Formula & Space group & Case & Theory & Classical barrier to nonradiative capture (electron capture at charge 0) [eV] & Emission peak if radiative (electron capture at charge 0) [eV] \\
\hline
Sr3MoO6 & P21/c & Nb on Mo's site & r²SCAN with HSE06 band edges & 0.21 & 0.91 \\